Calculated properties

Task: estimate the PBEsol result for Cr2Co3 in I4/mmm.
Answer: density of states N(E) averaged over approximately E_F ± 0.2 eV 1.185 states/eV per atom

Q: What does LDA give for the Zr₂CrN₃(0 1 0) surface in Immm (d_slab = 9.0 Å)?
A: The density of states N(E) averaged over approximately E_F ± 0.2 eV is 0.316 states/eV per atom and the highest spin magnetic moment among all atomic sites is 3.397 μB.

Q: What does r²SCAN give for ordered V₃Ge₀.₅Sn₀.₅ in Pm-3 (6 GPa)?
A: The density of states N(E) averaged over approximately E_F ± 0.2 eV is 1.477 states/eV per atom.

Q: What does PBEsol give for Sc2N3 in P-3m1 (on the lattice of U2N3)?
A: The density of states N(E) averaged over approximately E_F ± 0.2 eV is 1.039 states/eV per atom.

Task: estimate the r²SCAN-L result for TaCo2B4 in Immm.
Answer: density of states N(E) averaged over approximately E_F ± 0.2 eV 0.274 states/eV per atom

Q: What does r²SCAN give for HfRhIn₅ in P4/mmm?
A: The density of states N(E) averaged over approximately E_F ± 0.2 eV is 0.374 states/eV per atom, the arithmetic mean of the Voigt and Reuss shear moduli is 36.71 GPa, the E_Hill is 97.49 GPa, the stiffness matrix element C11 is 154.2 GPa, the stiffness matrix element C12 is 50.29 GPa and the stiffness matrix element C13 is 72.80 GPa.

Q: What does AM05 give for CsCl-type ruthenium monosilicide (under +2.25% shear between [110] and [001])?
A: The density of states N(E) averaged over approximately E_F ± 0.2 eV is 0.107 states/eV per atom, the total energy per atom referenced to zero strain is 1.846 meV atom⁻¹ and the shearing stress (τ) is 2.214 GPa.

Task: estimate the r²SCAN result for Ca2LiGe3Al4 in P-4m2.
Answer: density of states N(E) averaged over approximately E_F ± 0.2 eV 0.340 states/eV per atom

Task: estimate the r²SCAN result for TiMo₃ in P4/mmm.
Answer: density of states N(E) averaged over approximately E_F ± 0.2 eV 0.705 states/eV per atom, mean carrier speed at the Fermi energy 5.765 10⁵ m/s, arithmetic mean of the Voigt and Reuss shear moduli 90.35 GPa, E_Hill 238.9 GPa, stiffness matrix element C11 392.5 GPa and stiffness matrix element C12 152.7 GPa

Q: What does PBEsol give for the SrCo₂Sb₂(1 0 1) surface in I4/mmm (d_slab = 12.0 Å)?
A: The density of states N(E) averaged over approximately E_F ± 0.2 eV is 0.826 states/eV per atom, the spin polarisation of the electronic states near the Fermi level is -4.00 % and the highest spin magnetic moment among all atomic sites is 0.643 μB.

Task: estimate the r²SCAN+SOC result for ThCr2Si2-type SmCo₂P₂ (uniaxial ε_[001] = +1.6%, ε_⊥ = 0).
Answer: density of states N(E) averaged over approximately E_F ± 0.2 eV 1.112 states/eV per atom, highest spin magnetic moment among all atomic sites 5.203 μB and maximum on-site orbital magnetic moment (absolute value) 0.539 μB

Task: estimate the PBEsol result for TiCo₂Ga in Fm-3m (+4.5% equibiaxial strain in (001), other strain components zero).
Answer: density of states N(E) averaged over approximately E_F ± 0.2 eV 0.485 states/eV per atom, mean carrier speed at the Fermi energy 2.717 10⁵ m/s, spin polarisation of the electronic states near the Fermi level 72.46 %, highest spin magnetic moment among all atomic sites 0.623 μB, total energy per atom referenced to zero strain 59.99 meV atom⁻¹ and mean in-plane normal stress in the tension-positive convention 16.19 GPa

Task: estimate the WC+SOC result for HfIr in P4/mmm.
Answer: density of states N(E) averaged over approximately E_F ± 0.2 eV 0.774 states/eV per atom and mean carrier speed at the Fermi energy 4.978 10⁵ m/s

Q: What does PBEsol give for ErTiSi in P4/nmm (remark: doubtful: the cells may be in different spin or electronic states, so their differences needn't come from the stated change)?
A: The density of states N(E) averaged over approximately E_F ± 0.2 eV is 3.054 states/eV per atom and the spin polarisation of the electronic states near the Fermi level is -66.18 %.

Task: estimate the rev-vdW-DF2 result for the CaPd₄P₂(0 0 1) surface in P4₂/mnm (d_slab = 7.4 Å).
Answer: density of states N(E) averaged over approximately E_F ± 0.2 eV 0.896 states/eV per atom

Task: estimate the r²SCAN result for HfMo2SiC4 in P3m1.
Answer: density of states N(E) averaged over approximately E_F ± 0.2 eV 0.342 states/eV per atom

Task: estimate the HSE06 result for AuRh₇ in Fm-3m (-1.2% [110] uniaxial strain).
Answer: density of states N(E) averaged over approximately E_F ± 0.2 eV 1.072 states/eV per atom, total energy per atom referenced to zero strain 2.071 meV atom⁻¹ and stress along the uniaxial loading direction (positive for tension) -4.119 GPa

Task: estimate the r²SCAN result for HfZr₂NiSi₄ in Pm (in the HfTi₂NiSi₄ lattice).
Answer: density of states N(E) averaged over approximately E_F ± 0.2 eV 0.408 states/eV per atom

Q: What does PBEsol give for Si₂Ge₃C in Imm2 (-0.5% (001) biaxial strain)?
A: The density of states N(E) averaged over approximately E_F ± 0.2 eV is 0.051 states/eV per atom, the total energy per atom referenced to zero strain is 0.509 meV atom⁻¹ and the mean in-plane normal stress in the tension-positive convention is -0.907 GPa.

Q: What does LDA give for VMo₂ in I4/mmm?
A: The density of states N(E) averaged over approximately E_F ± 0.2 eV is 0.546 states/eV per atom and the mean carrier speed at the Fermi energy is 6.647 10⁵ m/s.

Task: estimate the SG4 result for CdSb₂ in I4₁22 (+1.5% equibiaxial strain in (110), other strain components zero).
Answer: density of states N(E) averaged over approximately E_F ± 0.2 eV 0.144 states/eV per atom, total energy per atom referenced to zero strain 3.497 meV atom⁻¹ and mean in-plane normal stress in the tension-positive convention 1.311 GPa

Q: What does PBEsol give for Ti₄NiAg in P4/mmm (+2% (110) biaxial strain)?
A: The density of states N(E) averaged over approximately E_F ± 0.2 eV is 0.739 states/eV per atom, the total energy per atom referenced to zero strain is 6.069 meV atom⁻¹ and the mean in-plane normal stress in the tension-positive convention is 3.074 GPa.

Q: What does LDA give for Rb₂N₂F in C2/m?
A: The density of states N(E) averaged over approximately E_F ± 0.2 eV is 0.436 states/eV per atom.

Q: What does r²SCAN+SOC give for the Sr₂Pt₂Sn(1 0 0) surface in C2/c (d_slab = 9.8 Å) (remark: doubtful)?
A: The density of states N(E) averaged over approximately E_F ± 0.2 eV is 0.352 states/eV per atom.